Simulation summary

* InAlP2 (I-42d): r2SCAN mean linear thermal expansion (100 K) 0.6 ppm/K, mean linear thermal expansion (200 K) 3.1 ppm/K, mean linear thermal expansion (300 K) 4.3 ppm/K, mean linear thermal expansion (400 K) 4.8 ppm/K, mean linear thermal expansion (500 K) 5.0 ppm/K, mean linear thermal expansion (700 K) 5.3 ppm/K